Computed values

Task: estimate the r2SCAN+rVV10 result for I4/mcm CuAl2(101) on Fddd TiGe2(111).
Answer: separation work 2.40 J m-2, shortest distance across the interface 2.51 angstrom and contact potential Vc 0.14 eV

Q: What does r2SCAN with HSE06 band edges give for erbium at the barium position in barium gallium oxide Ba4Ga2O7 [P2_1/c, #14] (site 4e at 0.25 0.21 0.96, in the growth that favours it most)?
A: The defect formation energy at the valence band maximum (q = +1) is -2.38 eV and the defect formation energy at the valence band maximum (q = -1) is 5.92 eV.

Q: What does r²SCAN give for Zr2Rh5Ga [Pbam]?
A: The reflectance at 450 nm is 56 %, the reflectance at 550 nm is 55 %, the reflectance at 633 nm is 53 % and the reflectance at 650 nm is 53 %.

Task: estimate the r²SCAN result for Fe3Ni intermetallic [Cmmm, #65].
Answer: K0 182 GPa

Q: What does r²SCAN give for La5Ag4Zn [P4/mmm]?
A: The spectral position of the reflectivity minimum is 600 nm and the reflectivity at the dip is 53 %.

Q: What does r2SCAN+rVV10 give for C10H17Br2N3 [P2_1, #4]?
A: The effective mass of holes at 2° to the c-axis is 2.9 m0, the b-axis hole effective mass is 9.5 m0 and the hole eff. mass (2° from bc-plane normal) is 24 m0.

Q: What does PBEsol give for a (10-10)-cut slab of LaRhGa intermetallic (about 12 Å thick (on the ordered crystal's own axes), with Nd for the outermost La)?
A: The magnetic moment is 0.41 Bohr magnetons per atom.

Task: estimate the r2SCAN+U result for the lithium chromium vanadium oxide Li5Cr2V3O10 [P-1, #2].
Answer: EFG tensor eigenvalue Vzz for Cr -0.86 ×10²¹ V/m², Cr quadrupolar asymmetry parameter ηQ 0.08, Cr quadrupolar coupling magnitude 3.12 MHz and highest ν_NQR(Cr) 1.56 MHz

Task: estimate the r²SCAN result for Sr3ZnON2 [P4/mmm].
Answer: K0 78 GPa

Task: estimate the r2SCAN+U result for MnInPuCl6 [P-31c].
Answer: In quadrupolar coupling magnitude 16.6 MHz, highest ν_NQR(In) 2.75 MHz, EFG tensor eigenvalue Vzz for Cl -5.47 ×10²¹ V/m², Cl quadrupolar asymmetry parameter ηQ 0.36, Cl quadrupolar coupling magnitude 10.8 MHz and highest ν_NQR(Cl) 5.52 MHz

Task: estimate the r2SCAN+U+rVV10 result for the nickel gallium chloride NiGa2Cl8 [C2/c, #15].
Answer: stiffness coefficient c11 29.9 GPa, stiffness coefficient c12 10.6 GPa, stiffness coefficient c13 13.0 GPa, stiffness coefficient c22 16.0 GPa, stiffness coefficient c23 6.6 GPa and stiffness coefficient c33 30.7 GPa

Task: estimate the r2SCAN+rVV10 result for a (0001) slab of Na2LaSb4O12Br [R-3, #148] (remark: may be polar).
Answer: surface energy γ 0.71 J m-2

Q: What does r²SCAN give for Ho2O2S [P-3m1, #164]?
A: The hole eff. mass (ab plane) is 0.76 m0 and the hole effective mass along [001] is 5.5 m0.

Q: What does vdW-DF-cx give for VCoSi [P63mc]?
A: The electronic DOS in a window of about ±0.2 eV centered on the Fermi energy is 0.319 states/eV per atom.

Q: What does r2SCAN+U+rVV10 give for CuF2·2H2O [C2/m, #12]?
A: The largest magnetic moment from the spin density integrated over an atomic sphere is 0.80 Bohr magnetons.
In experiments on it, the ordered moment is 0.8 μB (for Cu, neutron diffraction).

Task: estimate the r2SCAN+rVV10 result for C32H30Cu2N6O6 [P-1, #2].
Answer: E_f -0.18 eV/atom